First-principles data

Calculations on Al₆MnSi₄O₁₉ (P2₁/m) with r²SCAN+U yield an energy above hull of 74 meV/atom and a density of 3.47 g/cm³.
Calculations on ZnFe₄Hf₅ (P4/mmm) with DFT-r2SCAN (remark: doubtful) yield a density of states within about 0.2 eV of the Fermi level of 0.240 states/eV per atom.
With DFT-r2SCAN, we obtain for the (011) surface of SnO(SO4) (Pnma) a surface ionization energy of 9.40 eV.
Calculations on UCu₂Tl₂S₄ (C2/m) with DFT-r2SCAN yield an electron density of states mass of 4.3 m_e, an effective density of conduction states at 300 K of 2.2e+20 per cm³, a distance to the next conduction band of its spin of 0.07 eV, a distance to the conduction bottom of the other spin of 0.44 eV, a hole mass of 1.6 m_e and a hole density of states mass of 2.4 m_e.
With r²SCAN+rVV10, we obtain for Cd₂AsCl₂ (P2₁/c) a field gradient Vzz (As) of 17.8 ×10²¹ V/m², a field gradient's asymmetry (As) of 0.33, a quadrupole coupling size (As) of 134 MHz and a highest NQR line (As) of 68.0 MHz.
Calculations on AlZnCa (F4̄3m) with MS1 yield a calculated band gap of 0.00 eV.
With DFT-r2SCAN, we obtain for Ra₂CaB₂O₆ (C2/m) a field gradient Vzz (B) of 2.65 ×10²¹ V/m², a field gradient's asymmetry (B) of 0.02, a quadrupole coupling size (B) of 2.61 MHz and a highest NQR line (B) of 1.30 MHz.
Calculations on a vacancy on the oxygen sublattice in SmI₃O₉ (P2₁/c) (on the 4e position, fractional coordinates 0.23, 0.21, 0.83) with r²SCAN with HSE06 band edges (remark: further charges may be stable) yield a zero phonon line (electron capture at charge +1) of 2.91 eV, a relaxation energy (electron capture at charge +1) of 0.97 eV, a mean phonon energy (electron capture at charge +1) of 54 meV, a classical barrier to nonradiative capture (electron capture at charge +1) of 0.98 eV, an emission peak if radiative (electron capture at charge +1) of 1.94 eV and an emission width at 300 K (electron capture at charge +1) of 0.61 eV.
Calculations on the aluminum self-interstitial in Al₂La₄O₉ (P2₁/c) (under the most favorable growth conditions for the defect) with r²SCAN with HSE06 band edges (remark: further charges may be stable) yield a formation energy with Fermi level in mid gap of -1.16 eV.
Calculations on NaTlCoCl4 (P21/m) with r²SCAN+U+rVV10 yield a hole mass (at 2° from c) of 1.3 m_e, a hole mass (along b) of 5.9 m_e and a hole mass (at 2° from the normal to the bc plane) of 13 m_e.
Calculations on Al₂Ta₂Hf (P4/mbm) with DFT-PBEsol yield a formation energy of -0.23 eV per atom.
With DFT-r2SCAN, we obtain for Zr3Fe2Co (P4/mmm) a log moment slope with log volume of 4.73 and a hydrostatic bulk modulus of 89.8 GPa.
With DFT-r2SCAN, we obtain for Ni₂MoSi₂ (P4/mbm) a mean Bader charge (Mo) of 0.39 e, a mean Bader charge (Ni) of -0.46 e and a mean Bader charge (Si) of 0.26 e.
Calculations on Pb₄BaK₂ (C2/c) with DFT-r2SCAN yield an electrons per atom (filled shells, K 3p) of 6.0, a band centre from the Fermi level (filled shells, K 3p) of -15.66 eV, an electrons per atom (filled shells, Ba 5p) of 6.0, a band centre from the Fermi level (filled shells, Ba 5p) of -14.34 eV, an electrons per atom (filled shells, Pb 6s) of 1.7 and a band centre from the Fermi level (filled shells, Pb 6s) of -8.31 eV.
With PBE0, we obtain for rock-salt LaP (Fm-3m) a calculated band gap of 0.69 eV.
With DFT-r2SCAN, we obtain for RhMgRbH₆ (F4̄3m) an electron effective mass of 0.62 electron masses.
With DFT-r2SCAN, we obtain for the 193Ir Mössbauer effect in Ir₂Ni₅W₂ (P1̄) an isomer shift against Ir metal (Ir) of 1.12 mm/s.
With DFT-HSE06, we obtain for BeMgSe₂ (I4̄2d) a magnetic moment of 0.00 μB per atom.
With r²SCAN+rVV10, we obtain for ThCe₂Sr₃P₆ (C2/m) an energy above hull of 1 meV/atom, a cohesive energy of 5.06 eV/atom, a density of 4.96 g/cm³ and a formation energy with spin-orbit coupling of -1.547 eV/atom.
Calculations on Co2Si (Pnma) with DFT-PBEsol (remark: the magnetic order is undecided) yield a largest atomic moment of 0.29 μB, a magnetisation of 0.16 T, a size of the spin polarisation at Fermi level of 25 % and a lead of parallel spins over the best other order of 3 meV per magnetic atom.
With r²SCAN+rVV10, we obtain for NiCdBi (F-43m) a formation energy of 0.01 eV per atom.
Calculations on IrLiCs₂H₆ (P3̄m1) with r²SCAN shifted to the HSE06 gap yield an onset of direct absorption at 1 per μm of 4.77 eV, a calculated onset above band gap of 0.32 eV, an onset of direct absorption at 10 per μm of 5.74 eV, a direct absorption at 589 nm of 0.00 per μm and an efficiency of an ideal solar cell 0.5 μm thick by direct absorption of 0.0 %.
With DFT-r2SCAN, we obtain for the (113) surface of ZrFe5Si3 (P4/mmm) a surface energy of 2.04 J/m².
With MACE-MPA-0 (machine-learned potential), we obtain for GaIrFeHf (F4̄3m) a lowest optical phonon at the zone centre (negative if imaginary) of 150.8 cm⁻¹.